Simulation summary

1. Al2LuLaO6 (space group #123): GGA-PBE unit-cell volume (10 atoms) 104.7 Å³
2. spinel Cr2ZnS4 (space group #227): optB86b-vdW cell volume 983.9 Å³, number of atoms in the cell 56
3. WHfSe4 (space group #164): vdW-DF3-opt2 unit cell volume 266.3 Å³, number of atoms in the cell 12, volume per atom 22.19 Å³
4. SnZrGe (space group #63): r²SCAN unit cell volume 3516 Å³, number of formula units Z 52
5. OsRb2Br6 (space group #225): GGA-PBEsol volume of the conventional unit cell 1103 Å³, number of atoms in the cell 36
6. Nb5Ta3 (space group #229): HSE06 unit cell volume (16 atoms) 287.7 Å³, volume per atom 17.98 Å³
7. SiGe (space group #187): r²SCAN cell volume 85.23 Å³, number of atoms in the cell 4, volume per atom 21.31 Å³
8. ZrSSe (space group #156): LDA volume of the conventional unit cell (3 atoms) 66.46 Å³
9. NaHgF3 (space group R3c): r²SCAN unit-cell volume (hexagonal axes) 440.8 Å³, number of atoms in the cell 30
10. Cu4Au (space group #139): r²SCAN conventional cell volume (10 atoms) 127.5 Å³
11. In5ZnCo2 (space group #84): r²SCAN cell volume (Z = 2) 313.6 Å³
12. ThTe (space group #109): r2SCAN+rVV10 volume of the unit cell 254.4 Å³, number of formula units Z 4
13. Ga2Co4TaSc (space group #187): HISS (remark: doubtful) unit cell volume 122.1 Å³, number of atoms in the cell 8
14. Ga3Pt4PdLa2 (space group #115): r²SCAN unit cell volume (Z = 1) 194.2 Å³
15. ZnAuAgBa2 (space group #11): r²SCAN unit cell volume (10 atoms) 318.2 Å³
16. CaMgFe2Ti2(PO4)6 (space group R3): r2SCAN+U unit-cell volume (hexagonal axes, Z = 3) 1344 Å³
17. C2H6Zn (space group #14): rVV10 unit cell volume (36 atoms) 346.5 Å³, volume per atom 9.625 Å³
18. AlFeNb (space group #8): GGA-PBE volume of the unit cell 347.0 Å³, number of atoms in the cell 24
19. RhPt3 (space group Pmmm): GGA-PBEsol unit cell volume 58.61 Å³, number of atoms in the cell 4, volume per atom 14.65 Å³
20. Cd4MgSe5 (space group #82): r2SCAN+rVV10 unit cell volume (20 atoms) 557.6 Å³, volume per atom 27.88 Å³
21. TiNi6Pb (space group P4/mmm): r²SCAN unit cell volume (8 atoms) 98.85 Å³, volume per atom 12.36 Å³
22. W7Nb (space group #123): GFN1-xTB (tight binding) cell volume V 133.8 Å³, number of formula units Z 1
23. NiLa3 (space group #63): r²SCAN volume of the conventional unit cell 499.8 Å³, number of formula units Z 4
24. Zn5Pd3 (space group #123): GGA-PBEsol unit-cell volume 109.9 Å³, number of atoms in the cell 8
25. Ga4PAs2Sb (space group #8): GGA-PBEsol volume of the conventional unit cell 380.9 Å³, number of formula units Z 2, volume per atom 23.80 Å³
26. Mn2V2O7 (space group C2/m): r²SCAN cell volume 491.7 Å³, number of atoms in the cell 22, volume per atom 22.35 Å³
27. Ba3RaO4 (space group #217): r²SCAN cell volume (64 atoms) 1398 Å³
28. InAu2ZnAl (space group P3m1): PBEsol+D3(BJ) unit cell volume 91.28 Å³, number of formula units Z 1
29. K2CO3 (space group #194): PET-MAD-S 1.6 (machine-learned potential) unit cell volume (Z = 2) 195.4 Å³, volume per atom 16.28 Å³
30. 3R-MoS2 (space group R3m): r2SCAN+D3(BJ) unit-cell volume (hexagonal axes) 160.3 Å³, number of atoms in the cell 9
31. Pb7S2SeTe4 (space group #160): vdW-DF3-opt1 unit cell volume (hexagonal axes) 1289 Å³, number of formula units Z 3, volume per atom 30.69 Å³
32. Pt8Re (space group #139): rev-vdW-DF2 unit cell volume 276.1 Å³, number of formula units Z 2